Q: What does r2SCAN give for CaHfCu10 [Pmmm]?
A: The calcium 3d density of states at the Fermi energy per eV per calcium atom is 0.40, the hafnium 5d density of states at the Fermi energy per eV per hafnium atom is 1.67 and the copper 3d density of states at the Fermi energy per eV per copper atom is 0.16.

Task: estimate the r2SCAN result for Rh3Ir [P4/mmm, No. 123].
Answer: rhodium 4d density of states at the Fermi energy per eV per rhodium atom 1.16 and iridium 5d density of states at the Fermi energy per eV per iridium atom 0.87

Task: estimate the r2SCAN result for sigma-phase Nb2Pt.
Answer: niobium 4d density of states at the Fermi energy per eV per niobium atom 1.01 and platinum 5d density of states at the Fermi energy per eV per platinum atom 0.54

Q: What does r2SCAN give for Mn2Ir5GeB2 [P4/mbm, No. 127]?
A: The manganese 3d density of states at the Fermi energy per eV per manganese atom is 0.11, the iridium 5d density of states at the Fermi energy per eV per iridium atom is 0.19, the germanium 4s density of states at the Fermi energy per eV per germanium atom is 0.021, the germanium 4p density of states at the Fermi energy per eV per germanium atom is 0.071 and the boron 2p density of states at the Fermi energy per eV per boron atom is 0.071.

Task: estimate the r2SCAN result for MgCo2Ge [Fm-3m].
Answer: cobalt 3d density of states at the Fermi energy per eV per cobalt atom 0.29, germanium 4s density of states at the Fermi energy per eV per germanium atom 0.015 and germanium 4p density of states at the Fermi energy per eV per germanium atom 0.13

Task: estimate the r2SCAN result for CaGaIrO6 [P-31c, No. 163].
Answer: calcium 3d density of states at the Fermi energy per eV per calcium atom 0.058, gallium 4s density of states at the Fermi energy per eV per gallium atom 0.018, gallium 4p density of states at the Fermi energy per eV per gallium atom 0.033, iridium 5d density of states at the Fermi energy per eV per iridium atom 1.19 and oxygen 2p density of states at the Fermi energy per eV per oxygen atom 0.34

Q: What does r2SCAN+rVV10 give for TaRhTe4 [Pmn21]?
A: The rhodium 4d density of states at the Fermi energy per eV per rhodium atom is 0.031, the tantalum 5d density of states at the Fermi energy per eV per tantalum atom is 0.35, the tellurium 5s density of states at the Fermi energy per eV per tellurium atom is 0.003 and the tellurium 5p density of states at the Fermi energy per eV per tellurium atom is 0.091.

Q: What does r2SCAN give for La3Pt2Ga3 [Cmcm, No. 63]?
A: The lanthanum 5d density of states at the Fermi energy per eV per lanthanum atom is 0.71, the lanthanum 4f density of states at the Fermi energy per eV per lanthanum atom is 0.10, the platinum 5d density of states at the Fermi energy per eV per platinum atom is 0.23, the gallium 4s density of states at the Fermi energy per eV per gallium atom is 0.027 and the gallium 4p density of states at the Fermi energy per eV per gallium atom is 0.65.

Task: estimate the r2SCAN+U+rVV10 result for NaPbCu2Cl6 [P1, No. 1].
Answer: lead 6s density of states at the Fermi energy per eV per lead atom 0.001, lead 6p density of states at the Fermi energy per eV per lead atom 0.004, copper 3d density of states at the Fermi energy per eV per copper atom 0.38 and chlorine 3p density of states at the Fermi energy per eV per chlorine atom 0.083

Q: What does r2SCAN give for Ag6SeF12 [R-3]?
A: The silver 4d density of states at the Fermi energy per eV per silver atom is 0.89, the selenium 4p density of states at the Fermi energy per eV per selenium atom is 0.027 and the fluorine 2p density of states at the Fermi energy per eV per fluorine atom is 0.19.

Task: estimate the r2SCAN result for PtB [P-1, No. 2].
Answer: platinum 5d density of states at the Fermi energy per eV per platinum atom 0.17 and boron 2p density of states at the Fermi energy per eV per boron atom 0.17

Q: What does r2SCAN give for CaY2Ni4Ga2 [C2/m]?
A: The calcium 3d density of states at the Fermi energy per eV per calcium atom is 0.24, the yttrium 4d density of states at the Fermi energy per eV per yttrium atom is 0.71, the nickel 3d density of states at the Fermi energy per eV per nickel atom is 0.54, the gallium 4s density of states at the Fermi energy per eV per gallium atom is 0.035 and the gallium 4p density of states at the Fermi energy per eV per gallium atom is 0.49.

Q: What does r2SCAN give for Sc6ZrSn [P4/mmm]?
A: The scandium 3d density of states at the Fermi energy per eV per scandium atom is 0.81, the zirconium 4d density of states at the Fermi energy per eV per zirconium atom is 1.02, the tin 5s density of states at the Fermi energy per eV per tin atom is 0.020 and the tin 5p density of states at the Fermi energy per eV per tin atom is 0.25.

Task: estimate the r2SCAN result for La2TiRh4Ge3 [P-4m2].
Answer: lanthanum 5d density of states at the Fermi energy per eV per lanthanum atom 0.60, lanthanum 4f density of states at the Fermi energy per eV per lanthanum atom 0.082, titanium 3d density of states at the Fermi energy per eV per titanium atom 1.16, rhodium 4d density of states at the Fermi energy per eV per rhodium atom 0.31, germanium 4s density of states at the Fermi energy per eV per germanium atom 0.029 and germanium 4p density of states at the Fermi energy per eV per germanium atom 0.33

Task: estimate the r2SCAN result for Sr2Pt4In3Bi [P-4m2, No. 115].
Answer: strontium 4d density of states at the Fermi energy per eV per strontium atom 0.29, platinum 5d density of states at the Fermi energy per eV per platinum atom 0.24, indium 5s density of states at the Fermi energy per eV per indium atom 0.084, indium 5p density of states at the Fermi energy per eV per indium atom 0.39, bismuth 6s density of states at the Fermi energy per eV per bismuth atom 0.048 and bismuth 6p density of states at the Fermi energy per eV per bismuth atom 0.41

Q: What does r2SCAN give for TiCoRhCu [Pmmm, No. 47]?
A: The titanium 3d density of states at the Fermi energy per eV per titanium atom is 0.22, the cobalt 3d density of states at the Fermi energy per eV per cobalt atom is 0.70, the rhodium 4d density of states at the Fermi energy per eV per rhodium atom is 0.28 and the copper 3d density of states at the Fermi energy per eV per copper atom is 0.080.

Task: estimate the r2SCAN result for Ta6NbRh [Amm2, No. 38].
Answer: tantalum 5d density of states at the Fermi energy per eV per tantalum atom 0.65, niobium 4d density of states at the Fermi energy per eV per niobium atom 0.59 and rhodium 4d density of states at the Fermi energy per eV per rhodium atom 0.25

Task: estimate the r2SCAN result for CaIn3 [I4/mmm, No. 139].
Answer: calcium 3d density of states at the Fermi energy per eV per calcium atom 0.47, indium 5s density of states at the Fermi energy per eV per indium atom 0.090 and indium 5p density of states at the Fermi energy per eV per indium atom 0.38

Task: estimate the r2SCAN result for Sc4Mg3Co [P4/mmm].
Answer: scandium 3d density of states at the Fermi energy per eV per scandium atom 0.81 and cobalt 3d density of states at the Fermi energy per eV per cobalt atom 0.14

Task: estimate the r2SCAN result for FePt2Be [P4/mmm, No. 123].
Answer: iron 3d density of states at the Fermi energy per eV per iron atom 0.64 and platinum 5d density of states at the Fermi energy per eV per platinum atom 0.18

Q: What does r2SCAN+rVV10 give for TaNiS5 [Cmcm, No. 63]?
A: The nickel 3d density of states at the Fermi energy per eV per nickel atom is 0.14, the tantalum 5d density of states at the Fermi energy per eV per tantalum atom is 0.046 and the sulfur 3p density of states at the Fermi energy per eV per sulfur atom is 0.25.

Q: What does r2SCAN+U give for Sr3Cr2O6 [I4/mmm, No. 139]?
A: The strontium 4d density of states at the Fermi energy per eV per strontium atom is 0.006, the chromium 3d density of states at the Fermi energy per eV per chromium atom is 0.053 and the oxygen 2p density of states at the Fermi energy per eV per oxygen atom is 0.011.

Q: What does r2SCAN give for CaAg8Ga4 [I4/mmm, No. 139]?
A: The calcium 3d density of states at the Fermi energy per eV per calcium atom is 0.39, the silver 4d density of states at the Fermi energy per eV per silver atom is 0.044, the gallium 4s density of states at the Fermi energy per eV per gallium atom is 0.068 and the gallium 4p density of states at the Fermi energy per eV per gallium atom is 0.34.

Task: estimate the r2SCAN result for CaNi2Si [P6_3/mmc, No. 194].
Answer: calcium 3d density of states at the Fermi energy per eV per calcium atom 0.27, nickel 3d density of states at the Fermi energy per eV per nickel atom 0.52 and silicon 3p density of states at the Fermi energy per eV per silicon atom 0.42

Q: What does r2SCAN give for Sc2NiAg [P4/mmm]?
A: The scandium 3d density of states at the Fermi energy per eV per scandium atom is 0.76, the nickel 3d density of states at the Fermi energy per eV per nickel atom is 0.52 and the silver 4d density of states at the Fermi energy per eV per silver atom is 0.081.

Task: estimate the r2SCAN result for TmAl [Pbcm, No. 57].
Answer: thulium 5d density of states at the Fermi energy per eV per thulium atom 0.89 and aluminum 3p density of states at the Fermi energy per eV per aluminum atom 0.26

Task: estimate the r2SCAN result for IrPd3Sn4 [Pm].
Answer: iridium 5d density of states at the Fermi energy per eV per iridium atom 0.38, palladium 4d density of states at the Fermi energy per eV per palladium atom 0.14, tin 5s density of states at the Fermi energy per eV per tin atom 0.056 and tin 5p density of states at the Fermi energy per eV per tin atom 0.22

Task: estimate the r2SCAN+rVV10 result for CuTa2Se5 [Cmcm, No. 63].
Answer: copper 3d density of states at the Fermi energy per eV per copper atom 0.12, tantalum 5d density of states at the Fermi energy per eV per tantalum atom 1.20 and selenium 4p density of states at the Fermi energy per eV per selenium atom 0.21

Task: estimate the r2SCAN result for Ta6Nb [R-3, No. 148].
Answer: tantalum 5d density of states at the Fermi energy per eV per tantalum atom 1.06 and niobium 4d density of states at the Fermi energy per eV per niobium atom 1.03

Task: estimate the r2SCAN result for Mg14ZrAl [P-6m2, No. 187].
Answer: zirconium 4d density of states at the Fermi energy per eV per zirconium atom 1.52 and aluminum 3p density of states at the Fermi energy per eV per aluminum atom 0.60

Q: What does r2SCAN give for Sr3LaAl3TaO12 [Cmmm, No. 65]?
A: The strontium 4d density of states at the Fermi energy per eV per strontium atom is 0.034, the lanthanum 5d density of states at the Fermi energy per eV per lanthanum atom is 0.045, the lanthanum 4f density of states at the Fermi energy per eV per lanthanum atom is 0.043, the aluminum 3p density of states at the Fermi energy per eV per aluminum atom is 0.005, the tantalum 5d density of states at the Fermi energy per eV per tantalum atom is 0.007 and the oxygen 2p density of states at the Fermi energy per eV per oxygen atom is 0.43.

Task: estimate the r2SCAN result for SrLaCu10 [Pmmm, No. 47].
Answer: strontium 4d density of states at the Fermi energy per eV per strontium atom 0.53, lanthanum 5d density of states at the Fermi energy per eV per lanthanum atom 1.16, lanthanum 4f density of states at the Fermi energy per eV per lanthanum atom 0.086 and copper 3d density of states at the Fermi energy per eV per copper atom 0.12